First-principles data

Hf3Sn in Pm-3n by OFR2 → volume of the conventional unit cell 168.6 Å³, number of formula units Z 2
Ge₃Sn₃N₈ in P-6 by r²SCAN → volume of the conventional unit cell 200.6 Å³, number of atoms in the cell 14